Simulation summary

We ran r2SCAN + SOC on holes in ZnGaAlO4 (space group Imma) and found that its Seebeck coefficient S at T = 300 K and doping concentration 1e+18 cm⁻³ is 776 μV K⁻¹, its Seebeck coefficient S at T = 300 K and doping concentration 1e+19 cm⁻³ is 578 μV K⁻¹, its Seebeck coefficient S at T = 300 K and doping concentration 1e+20 cm⁻³ is 381 μV K⁻¹ and its Seebeck coefficient S at T = 300 K and doping concentration 1e+21 cm⁻³ is 196 μV K⁻¹.

When Sr2CaAg2 (space group P4/mbm) is calculated with r²SCAN, the mean Bader basin volume V_Bader of Sr is 23.8 Å3, the mean Bader basin volume V_Bader of Ca is 29.0 Å3 and the mean Bader basin volume V_Bader of Ag is 43.8 Å3.

When zirconium monosilicide (111)/platinum tetrafluoride (110) is calculated with r2SCAN+rVV10, the shortest interatomic distance across the interface is 1.60 Å and the interface dipole is -3.56 eV.

We ran PBEsol+DMFT on the (100) surface of Co2NiAg (space group I4/mmm) (3.6 Å film) and found that its maximum long-time d-shell magnetic moment in the paramagnetic phase is 1.566 μ_B, its largest instantaneous d-shell magnetic moment is 1.839 μ_B and its quasiparticle mass renormalization is 6.129.

When CuTi₄Se₈ (space group F4̄3m, no. 216) is calculated with r²SCAN, the volume per atom is 22 Å^3/atom.

We ran r2SCAN+rVV10 with HSE06 band edges on a Se vacancy (V_Se) in B1 SrSe (remark: further charges may be stable) and found that its zero-phonon line energy E_ZPL for capture of an electron by the defect with charge +2 is 1.83 eV, its relaxation energy E_rel (electron capture, initial charge +2) is 0.46 eV, its mean phonon energy of the q → q − 1 electron-capture transition with q = +2 is 18 meV, its Huang–Rhys factor S (lower bound, electron capture, q = +2) is 26.0, its classical barrier for electron capture by multiphonon emission at a center of charge +2 is 1.00 eV and its photoluminescence peak energy for radiative recombination of a conduction-band electron with the defect in charge state +2 is 1.36 eV.

We ran r2SCAN+U on Fe₈Ti₃O₁₆ (space group Cmc2₁, no. 36) and found that its ΔH_f is -2.1 eV/atom.

We ran mTASK on MgInAlTe₄ (space group I4̄, no. 82) and found that its harmonic mean of the directional hole effective masses is 0.507 m_e.